formula; space group; functional; result
NiCu15; P-6m2; r2SCAN meta-GGA; "occupation n_3d per Ni atom 9.0; E_F-referenced center of mass of the occupied Ni 3d partial DOS -1.41 eV; occupation n_3d per Cu atom 9.8; E_F-referenced center of mass of the occupied Cu 3d partial DOS -2.97 eV"
C₈H₅BrN₂S; P1̄, #2; r2SCAN+rVV10; "occupation n_2p per C atom 2.7; occupied C 2p band center relative to the valence band maximum -5.11 eV; occupation n_1s per H atom 0.7; occupied H 1s band center relative to the valence band maximum -6.09 eV; occupation n_2p per N atom 3.5; occupied N 2p band center relative to the valence band maximum -3.61 eV"
Cr2Mn4Ga3N3; C2/c; r2SCAN meta-GGA; "occupation n_3d per Cr atom 4.8; E_F-referenced center of mass of the occupied Cr 3d partial DOS -2.63 eV; occupation n_3d per Mn atom 5.5; E_F-referenced center of mass of the occupied Mn 3d partial DOS -3.18 eV; occupation n_4s per Ga atom 1.2; E_F-referenced center of mass of the occupied Ga 4s partial DOS -6.79 eV"